With r2SCAN, we obtain for ZrVGe in I4/mmm (species: O2) a −ΔE_rxn for O2 uptake of 9.88 eV per molecule and an O2 uptake by weight in the first reaction step of 9.5 %.